Compound; Symmetry; Case; Functional; Result
calcium titanium nitride CaTiN₂; Pmmn, orthorhombic; at 300 K; r²SCAN; "median heat-carrier MFP 8.7 nm; median group velocity of heat-carrying phonons 3.8 km/s; median lifetime of the phonons responsible for heat conduction 2.8 ps"
B1 Cl12 Sc7; R3, rhombohedral; at 600 K; r²SCAN; "median heat-carrier MFP 14 nm; median group velocity of heat-carrying phonons 2.6 km/s; median lifetime of the phonons responsible for heat conduction 5.0 ps"
Ca3YAs3; P213; at 600 K; r²SCAN; "median heat-carrier MFP 7.6 nm; median group velocity of heat-carrying phonons 2.5 km/s; median lifetime of the phonons responsible for heat conduction 2.8 ps"
F3 S1 V1; P2₁/c, monoclinic; at 300 K; r2SCAN+U; "median heat-carrier MFP 9.4 nm; median group velocity of heat-carrying phonons 2.3 km/s; median lifetime of the phonons responsible for heat conduction 4.1 ps"
potassium cerium yttrium selenide K₃CeY₂Se₆; C2/m, monoclinic; at 600 K; r2SCAN+rVV10; "median heat-carrier MFP 8.9 nm; median group velocity of heat-carrying phonons 1.9 km/s; median lifetime of the phonons responsible for heat conduction 5.1 ps"
tantalum chloride TaCl₄; C2/m, monoclinic; at 300 K; r2SCAN+rVV10; "median heat-carrier MFP 19 nm; median group velocity of heat-carrying phonons 2.2 km/s; median lifetime of the phonons responsible for heat conduction 7.7 ps"
BaSr2MgSi2O8; P-3m1; at 600 K; r²SCAN; "median heat-carrier MFP 1.2 nm; median group velocity of heat-carrying phonons 2.4 km/s; median lifetime of the phonons responsible for heat conduction 0.65 ps"
AlSnO3; P-31m; at 600 K; r²SCAN; "median heat-carrier MFP 72 nm; median group velocity of heat-carrying phonons 3.7 km/s; median lifetime of the phonons responsible for heat conduction 16 ps"
H2 O8 Se2 Zn1; P2₁/c, monoclinic; at 300 K; r²SCAN; "median heat-carrier MFP 8.0 nm; median group velocity of heat-carrying phonons 2.0 km/s"
Ba4AgCuO6; Cmcm; at 300 K; r²SCAN; "median heat-carrier MFP 34 nm; median group velocity of heat-carrying phonons 2.3 km/s; median lifetime of the phonons responsible for heat conduction 15 ps"
copper magnesium gallium sulfide CuMg₂GaS₄; I4̄2m, tetragonal; at 600 K; r²SCAN; "median heat-carrier MFP 45 nm; median group velocity of heat-carrying phonons 2.7 km/s; median lifetime of the phonons responsible for heat conduction 13 ps"
Ga1 In1 Se3 Te1 Zn1; P1, triclinic; at 600 K; r2SCAN+rVV10; "median heat-carrier MFP 43 nm; median group velocity of heat-carrying phonons 1.9 km/s; median lifetime of the phonons responsible for heat conduction 20 ps"
trirutile-type Bi₂MgO₆; -; at 300 K; r²SCAN; "median heat-carrier MFP 75 nm; median group velocity of heat-carrying phonons 2.8 km/s; median lifetime of the phonons responsible for heat conduction 24 ps"
O2 S1 Sm2; P3̄m1, trigonal; at 600 K; r²SCAN; "median heat-carrier MFP 32 nm; median group velocity of heat-carrying phonons 2.7 km/s; median lifetime of the phonons responsible for heat conduction 11 ps"
Be2SnGeP4; I-4; at 300 K; r²SCAN; "median heat-carrier MFP 420 nm; median group velocity of heat-carrying phonons 3.3 km/s; median lifetime of the phonons responsible for heat conduction 120 ps"
Sr2CaF6; Immm; at 300 K; r²SCAN; "median heat-carrier MFP 21 nm; median group velocity of heat-carrying phonons 2.9 km/s; median lifetime of the phonons responsible for heat conduction 6.4 ps"